We ran DFT-r2SCAN on Cs2SrN12 (Cmcm, no. 63) and found that its shortest N–N distance is 1.17 angstrom, its shortest Sr–N distance is 2.66 angstrom and its shortest Cs–N distance is 3.16 angstrom.